DFT results

| Crystal | Space group | Theory | States at the Fermi level [per eV per atom] |
|---|---|---|---|
| Nb6MoRu | Pm-3 | r²SCAN | 0.88 |
| rhombohedral La7CuBr12 | #148 | r2SCAN+rVV10 | 0.40 |
| monoclinic Sc2WMn3 | #12 | r²SCAN | 0.91 |
| orthorhombic Cu6AuGa2 | #71 | r²SCAN | 0.29 |